According to PBEsol, the (10-10) surface of SrSiV2O8 (P-3) (4.6 Å film) has a conduction band minimum below the vacuum level of 5.32 eV.
According to r2SCAN, Ag5Se (P-62m) has an average QTAIM atomic volume of Ag of 17.5 Å³ and an average QTAIM atomic volume of Se of 21.0 Å³.
At the r2SCAN level, ZrCu2Ge2 (I4/mmm) shows a magnetization M of 0.00 Bohr magnetons per atom.
According to HSE06, Mg3CdIn2Bi2 (Fmmm) has a calculated Eg of 0.00 eV.
According to TM, Bi2O2Te (I4/mmm) (+3% [001] uniaxial strain) has a volume of 20.3 Å3/atom.
At the r2SCAN level, WPd4Au (Pmmm) shows a formation energy from the elements of -0.08 eV per atom.
At the HSE06 level, Ba2Ca2P2O (I4/mmm) shows a calculated Eg of 1.14 eV.
According to r2SCAN, MgCo2Ge2 (I4/mmm) has a bare Drude plasma energy of 4.26 eV, a lowest bare plasma energy over all polarisations of 3.81 eV, a lowest bulk plasmon energy of 16.67 eV, a −ε′/ε″ (633 nm) of 0.33, a solar energy absorption of an opaque layer of 46 % and a luminous transmittance of a 10 nm thick film of 42 %.